Crystal; Symmetry; Method; Result
cadmium lanthanum oxide CdLa3O; Pm-3m, #221; SevenNet-l3i5 (machine-learned potential); unit cell volume (Z = 1) 136.3 Å³
cesium rhodium fluoride Cs2RhF5; P4/mmm, #123; HSEsol; "unit cell volume 170.1 Å³; number of formula units Z 1"
SrMg2GeSi; I4mm; r2SCAN; unit cell volume (10 atoms) 229.4 Å³
B11 AgZr; -; SCAN; unit cell volume (Z = 2) 79.36 Å³
SnAs; P63/mmc; LDA; "unit cell volume 92.74 Å³; number of formula units Z 2; volume per atom 23.19 Å³"
silver gallium phosphide Ag3Ga2P3; Pm, #6; r²SCAN+rVV10; "unit cell volume 1531 Å³; number of atoms in the cell 80; volume per atom 19.14 Å³"
Ge2NbNiSi2; C2, #5; PBE; "unit cell volume 182.6 Å³; number of atoms in the cell 12; volume per atom 15.21 Å³"
ruthenium tetraphosphide; P41212, #92; r2SCAN; "unit cell volume 310.0 Å³; number of atoms in the cell 20"
Li3SSbSe3; R3m, #160; LDA; "unit cell volume (hexagonal axes, Z = 3) 675.6 Å³; volume per atom 28.15 Å³"
Sr4Pd4Sb3As; Imm2; r2SCAN; unit cell volume (24 atoms) 636.5 Å³
Mg2LaZn2 intermetallic; Fmmm, #69; vdW-DF3-opt2; "unit cell volume 449.2 Å³; number of atoms in the cell 20"
orthorhombic zinc tin nitride; Pna21, #33; r2SCAN; "unit cell volume 215.8 Å³; number of atoms in the cell 16"